| crystal | symmetry | method | remark | Pugh's ductility index (B/G) | longitudinal acoustic velocity [km/s] | shear-wave speed c_s [km/s] | average elastic wave velocity v_m [km/s] | θ_D [K] | minimum lattice contribution to the thermal conductivity [W/(m·K)] |
|---|---|---|---|---|---|---|---|---|---|
| C3H7N3O5 | C2/c | r2SCAN+rVV10 | - | 2.21 | 4.79 | 2.55 | 2.85 | 417 | 1.3 |
| GaCuCOCl₄ | No. 2 | r2SCAN+rVV10 | - | 2.70 | 2.59 | 1.29 | 1.45 | 152 | 0.36 |
| RbSb₂Se₄ | No. 2 | r2SCAN+rVV10 | - | 1.90 | 2.71 | 1.51 | 1.68 | 161 | 0.33 |
| Ni4Ga3Si | R3 | r²SCAN | metallic, and in good metals electrons carry most of the heat | 2.13 | 5.86 | 3.15 | 3.51 | 458 | 1.3 |